{"compound": "Ba5PtTlGe", "space_group": "Fmmm", "method": "DFT (PBE)", "density [g/cc]": 6.05, "ΔE vs. competing phases [meV per atom]": 18, "E_coh per atom [eV/atom]": 3.10, "D(E_F) [per eV per atom]": 0.73}
{"compound": "CsKPtC₂", "space_group": "P2/m, monoclinic", "system": "m/n superlattice, m = 1, n = 1", "method": "PET-OMAD-S (machine-learned potential)", "B_0 [GPa]": 39}